AlZr₃Ge₅ (No. 38) was studied in r2SCAN, where its states at the Fermi level equals 0.24 per eV per atom.

Al₄Ag (No. 87) was studied in r2SCAN, where its states at the Fermi level equals 0.32 per eV per atom.

Within r2SCAN, Zn₁₂Ni₅Ca₂ (No. 166) is found to have a states at the Fermi level of 0.47 per eV per atom.

IrAu2Zn3 (Cmmm) was studied in r2SCAN, where its states at the Fermi level equals 0.24 per eV per atom.